First-principles data

1. strontium gold zinc germanide SrAu2ZnGe [Imm2, orthorhombic]: r2SCAN meta-GGA orbital-resolved DOS at E_F for Sr 4d (eV⁻¹ per Sr atom) 0.46, orbital-resolved DOS at E_F for Au 5d (eV⁻¹ per Au atom) 0.094, orbital-resolved DOS at E_F for Zn 3d (eV⁻¹ per Zn atom) 0.009, orbital-resolved DOS at E_F for Ge 4s (eV⁻¹ per Ge atom) 0.041, orbital-resolved DOS at E_F for Ge 4p (eV⁻¹ per Ge atom) 0.57
2. cobalt nickel silicide CoNiSi [Pnma, orthorhombic]: r2SCAN meta-GGA orbital-resolved DOS at E_F for Co 3d (eV⁻¹ per Co atom) 0.61, orbital-resolved DOS at E_F for Ni 3d (eV⁻¹ per Ni atom) 0.48, orbital-resolved DOS at E_F for Si 3p (eV⁻¹ per Si atom) 0.13
3. Zr2RuIn intermetallic [P2/m, monoclinic]: r2SCAN meta-GGA orbital-resolved DOS at E_F for Zr 4d (eV⁻¹ per Zr atom) 0.97, orbital-resolved DOS at E_F for Ru 4d (eV⁻¹ per Ru atom) 0.37, orbital-resolved DOS at E_F for In 5s (eV⁻¹ per In atom) 0.009, orbital-resolved DOS at E_F for In 5p (eV⁻¹ per In atom) 0.21
4. Sn4AsSe7 [Cm]: r2SCAN+rVV10 orbital-resolved DOS at E_F for Sn 5s (eV⁻¹ per Sn atom) 0.24, orbital-resolved DOS at E_F for Sn 5p (eV⁻¹ per Sn atom) 0.056, orbital-resolved DOS at E_F for As 4s (eV⁻¹ per As atom) 0.085, orbital-resolved DOS at E_F for As 4p (eV⁻¹ per As atom) 0.22, orbital-resolved DOS at E_F for Se 4p (eV⁻¹ per Se atom) 0.33
5. RuAu5Zn6 intermetallic [Cmmm, orthorhombic]: r2SCAN meta-GGA orbital-resolved DOS at E_F for Ru 4d (eV⁻¹ per Ru atom) 1.18, orbital-resolved DOS at E_F for Au 5d (eV⁻¹ per Au atom) 0.087, orbital-resolved DOS at E_F for Zn 3d (eV⁻¹ per Zn atom) 0.007
6. BaPtIn4 intermetallic [Cmcm, orthorhombic]: r2SCAN meta-GGA orbital-resolved DOS at E_F for Ba 5d (eV⁻¹ per Ba atom) 0.37, orbital-resolved DOS at E_F for Pt 5d (eV⁻¹ per Pt atom) 0.18, orbital-resolved DOS at E_F for In 5s (eV⁻¹ per In atom) 0.063, orbital-resolved DOS at E_F for In 5p (eV⁻¹ per In atom) 0.29
7. yttrium rhodium silicide Y4Rh9Si5 [R-3m, rhombohedral]: r2SCAN meta-GGA orbital-resolved DOS at E_F for Y 4d (eV⁻¹ per Y atom) 0.45, orbital-resolved DOS at E_F for Rh 4d (eV⁻¹ per Rh atom) 0.33, orbital-resolved DOS at E_F for Si 3p (eV⁻¹ per Si atom) 0.28
8. Au2NbAl intermetallic [P4/mmm, tetragonal]: r2SCAN meta-GGA orbital-resolved DOS at E_F for Au 5d (eV⁻¹ per Au atom) 0.13, orbital-resolved DOS at E_F for Nb 4d (eV⁻¹ per Nb atom) 1.27, orbital-resolved DOS at E_F for Al 3p (eV⁻¹ per Al atom) 0.26
9. PtTe2Br [C2/m, monoclinic]: r2SCAN+rVV10 orbital-resolved DOS at E_F for Pt 5d (eV⁻¹ per Pt atom) 0.14, orbital-resolved DOS at E_F for Te 5s (eV⁻¹ per Te atom) 0.014, orbital-resolved DOS at E_F for Te 5p (eV⁻¹ per Te atom) 0.50, orbital-resolved DOS at E_F for Br 4p (eV⁻¹ per Br atom) 0.37
10. Sc4Ru3Al intermetallic [R-3m, rhombohedral]: r2SCAN meta-GGA orbital-resolved DOS at E_F for Sc 3d (eV⁻¹ per Sc atom) 0.47, orbital-resolved DOS at E_F for Ru 4d (eV⁻¹ per Ru atom) 0.28, orbital-resolved DOS at E_F for Al 3p (eV⁻¹ per Al atom) 0.38
11. AgGa2Sn intermetallic [C2/c, monoclinic]: r2SCAN meta-GGA orbital-resolved DOS at E_F for Ag 4d (eV⁻¹ per Ag atom) 0.055, orbital-resolved DOS at E_F for Ga 4s (eV⁻¹ per Ga atom) 0.089, orbital-resolved DOS at E_F for Ga 4p (eV⁻¹ per Ga atom) 0.29, orbital-resolved DOS at E_F for Sn 5s (eV⁻¹ per Sn atom) 0.085, orbital-resolved DOS at E_F for Sn 5p (eV⁻¹ per Sn atom) 0.37
12. La2Ni2Zn intermetallic [C2/c, monoclinic]: r2SCAN meta-GGA orbital-resolved DOS at E_F for La 5d (eV⁻¹ per La atom) 0.81, orbital-resolved DOS at E_F for La 4f (eV⁻¹ per La atom) 0.086, orbital-resolved DOS at E_F for Ni 3d (eV⁻¹ per Ni atom) 0.42, orbital-resolved DOS at E_F for Zn 3d (eV⁻¹ per Zn atom) 0.010
13. TiV3Mo3 intermetallic [P-1, triclinic]: r2SCAN meta-GGA orbital-resolved DOS at E_F for Ti 3d (eV⁻¹ per Ti atom) 0.87, orbital-resolved DOS at E_F for V 3d (eV⁻¹ per V atom) 1.17, orbital-resolved DOS at E_F for Mo 4d (eV⁻¹ per Mo atom) 0.52
14. Sc6Sb5Te [C2/m, monoclinic]: r2SCAN+rVV10 orbital-resolved DOS at E_F for Sc 3d (eV⁻¹ per Sc atom) 0.37, orbital-resolved DOS at E_F for Sb 5s (eV⁻¹ per Sb atom) 0.001, orbital-resolved DOS at E_F for Sb 5p (eV⁻¹ per Sb atom) 0.062, orbital-resolved DOS at E_F for Te 5s (eV⁻¹ per Te atom) 0.001, orbital-resolved DOS at E_F for Te 5p (eV⁻¹ per Te atom) 0.047
15. AgAu2SiTe4 [I-42m, tetragonal]: r2SCAN+rVV10 orbital-resolved DOS at E_F for Ag 4d (eV⁻¹ per Ag atom) 0.21, orbital-resolved DOS at E_F for Au 5d (eV⁻¹ per Au atom) 0.42, orbital-resolved DOS at E_F for Si 3p (eV⁻¹ per Si atom) 0.061, orbital-resolved DOS at E_F for Te 5s (eV⁻¹ per Te atom) 0.008, orbital-resolved DOS at E_F for Te 5p (eV⁻¹ per Te atom) 0.87
16. Mo6GaAl intermetallic [Pm-3, cubic]: r2SCAN meta-GGA orbital-resolved DOS at E_F for Mo 4d (eV⁻¹ per Mo atom) 0.52, orbital-resolved DOS at E_F for Ga 4s (eV⁻¹ per Ga atom) 0.014, orbital-resolved DOS at E_F for Ga 4p (eV⁻¹ per Ga atom) 0.16, orbital-resolved DOS at E_F for Al 3p (eV⁻¹ per Al atom) 0.17
17. Cr2Pd5Pt5 intermetallic [C2/m, monoclinic]: r2SCAN meta-GGA orbital-resolved DOS at E_F for Cr 3d (eV⁻¹ per Cr atom) 1.49, orbital-resolved DOS at E_F for Pd 4d (eV⁻¹ per Pd atom) 1.02, orbital-resolved DOS at E_F for Pt 5d (eV⁻¹ per Pt atom) 1.15
18. Ni2AuIn [P4/mmm]: r2SCAN meta-GGA orbital-resolved DOS at E_F for Ni 3d (eV⁻¹ per Ni atom) 0.29, orbital-resolved DOS at E_F for Au 5d (eV⁻¹ per Au atom) 0.046, orbital-resolved DOS at E_F for In 5s (eV⁻¹ per In atom) 0.078, orbital-resolved DOS at E_F for In 5p (eV⁻¹ per In atom) 0.14
19. Ti6Rh5Cu intermetallic [Immm, orthorhombic]: r2SCAN meta-GGA orbital-resolved DOS at E_F for Ti 3d (eV⁻¹ per Ti atom) 1.30, orbital-resolved DOS at E_F for Rh 4d (eV⁻¹ per Rh atom) 0.48, orbital-resolved DOS at E_F for Cu 3d (eV⁻¹ per Cu atom) 0.14
20. La2HfIr4Ge3 [P-4m2]: r2SCAN meta-GGA orbital-resolved DOS at E_F for La 5d (eV⁻¹ per La atom) 0.49, orbital-resolved DOS at E_F for La 4f (eV⁻¹ per La atom) 0.081, orbital-resolved DOS at E_F for Hf 5d (eV⁻¹ per Hf atom) 0.50, orbital-resolved DOS at E_F for Ir 5d (eV⁻¹ per Ir atom) 0.28, orbital-resolved DOS at E_F for Ge 4s (eV⁻¹ per Ge atom) 0.031, orbital-resolved DOS at E_F for Ge 4p (eV⁻¹ per Ge atom) 0.29
21. PdPt6Zn intermetallic [P4/mmm, tetragonal]: r2SCAN meta-GGA orbital-resolved DOS at E_F for Pd 4d (eV⁻¹ per Pd atom) 0.87, orbital-resolved DOS at E_F for Pt 5d (eV⁻¹ per Pt atom) 1.03, orbital-resolved DOS at E_F for Zn 3d (eV⁻¹ per Zn atom) 0.012
22. Sc2Zr2CBi2 [I4/mmm, tetragonal]: r2SCAN meta-GGA orbital-resolved DOS at E_F for Sc 3d (eV⁻¹ per Sc atom) 1.22, orbital-resolved DOS at E_F for Zr 4d (eV⁻¹ per Zr atom) 0.88, orbital-resolved DOS at E_F for C 2p (eV⁻¹ per C atom) 0.19, orbital-resolved DOS at E_F for Bi 6s (eV⁻¹ per Bi atom) 0.016, orbital-resolved DOS at E_F for Bi 6p (eV⁻¹ per Bi atom) 0.21
23. NbV2Si6 [C222]: r2SCAN meta-GGA orbital-resolved DOS at E_F for Nb 4d (eV⁻¹ per Nb atom) 0.83, orbital-resolved DOS at E_F for V 3d (eV⁻¹ per V atom) 1.34, orbital-resolved DOS at E_F for Si 3p (eV⁻¹ per Si atom) 0.11
24. magnesium palladium silicide Mg4Pd4Si3 [C2/c, monoclinic]: r2SCAN meta-GGA orbital-resolved DOS at E_F for Pd 4d (eV⁻¹ per Pd atom) 0.13, orbital-resolved DOS at E_F for Si 3p (eV⁻¹ per Si atom) 0.33
25. GdRhIn2 [Cmcm]: r2SCAN meta-GGA orbital-resolved DOS at E_F for Gd 5d (eV⁻¹ per Gd atom) 0.61, orbital-resolved DOS at E_F for Gd 4f (eV⁻¹ per Gd atom) 0.033, orbital-resolved DOS at E_F for Rh 4d (eV⁻¹ per Rh atom) 0.36, orbital-resolved DOS at E_F for In 5s (eV⁻¹ per In atom) 0.049, orbital-resolved DOS at E_F for In 5p (eV⁻¹ per In atom) 0.36
26. LaIn3 [P63/mmc]: r2SCAN meta-GGA orbital-resolved DOS at E_F for La 5d (eV⁻¹ per La atom) 0.39, orbital-resolved DOS at E_F for La 4f (eV⁻¹ per La atom) 0.11, orbital-resolved DOS at E_F for In 5s (eV⁻¹ per In atom) 0.071, orbital-resolved DOS at E_F for In 5p (eV⁻¹ per In atom) 0.22
27. TiCu2Zn intermetallic [Fm-3m, cubic]: r2SCAN meta-GGA orbital-resolved DOS at E_F for Ti 3d (eV⁻¹ per Ti atom) 1.01, orbital-resolved DOS at E_F for Cu 3d (eV⁻¹ per Cu atom) 0.10, orbital-resolved DOS at E_F for Zn 3d (eV⁻¹ per Zn atom) 0.011
28. MgWPd6 intermetallic [P4/mmm, tetragonal]: r2SCAN meta-GGA orbital-resolved DOS at E_F for W 5d (eV⁻¹ per W atom) 1.25, orbital-resolved DOS at E_F for Pd 4d (eV⁻¹ per Pd atom) 0.13
29. Ti3CTe [Cmcm, orthorhombic]: r2SCAN meta-GGA orbital-resolved DOS at E_F for Ti 3d (eV⁻¹ per Ti atom) 0.85, orbital-resolved DOS at E_F for C 2p (eV⁻¹ per C atom) 0.053, orbital-resolved DOS at E_F for Te 5s (eV⁻¹ per Te atom) 0.012, orbital-resolved DOS at E_F for Te 5p (eV⁻¹ per Te atom) 0.072
30. La5Si2Te2 [Cmce]: r2SCAN+rVV10 orbital-resolved DOS at E_F for La 5d (eV⁻¹ per La atom) 0.72, orbital-resolved DOS at E_F for La 4f (eV⁻¹ per La atom) 0.066, orbital-resolved DOS at E_F for Si 3p (eV⁻¹ per Si atom) 0.13, orbital-resolved DOS at E_F for Te 5s (eV⁻¹ per Te atom) 0.008, orbital-resolved DOS at E_F for Te 5p (eV⁻¹ per Te atom) 0.056
31. La2PbSb [Cmcm]: r2SCAN+rVV10 orbital-resolved DOS at E_F for La 5d (eV⁻¹ per La atom) 0.70, orbital-resolved DOS at E_F for La 4f (eV⁻¹ per La atom) 0.045, orbital-resolved DOS at E_F for Pb 6s (eV⁻¹ per Pb atom) 0.005, orbital-resolved DOS at E_F for Pb 6p (eV⁻¹ per Pb atom) 0.49, orbital-resolved DOS at E_F for Sb 5s (eV⁻¹ per Sb atom) 0.001, orbital-resolved DOS at E_F for Sb 5p (eV⁻¹ per Sb atom) 0.054
32. W2Rh4Pt3 intermetallic [C2/m, monoclinic]: r2SCAN meta-GGA orbital-resolved DOS at E_F for W 5d (eV⁻¹ per W atom) 0.82, orbital-resolved DOS at E_F for Rh 4d (eV⁻¹ per Rh atom) 0.98, orbital-resolved DOS at E_F for Pt 5d (eV⁻¹ per Pt atom) 0.57